## Ti3SiC2 (P63/mmc)
r2SCAN meta-GGA results
thermal pressure slope ∂Pth/∂T along a at 300 K: 3.9 MPa/K
b-axis thermal pressure coefficient at 300 K: 3.9 MPa/K
compressive thermal stress along c per unit temperature rise in a fixed cell at 300 K: 4.2 MPa/K

## LaAuSb (P6_3/mmc)
r2SCAN+rVV10 results
thermal pressure slope ∂Pth/∂T along a at 300 K: 2.9 MPa/K
b-axis thermal pressure coefficient at 300 K: 2.9 MPa/K
compressive thermal stress along c per unit temperature rise in a fixed cell at 300 K: 2.6 MPa/K